{"compound": "AuGe₂As₃", "space_group": "Cc", "method": "r2SCAN+rVV10", "total spin moment [μB per formula unit]": 0.00}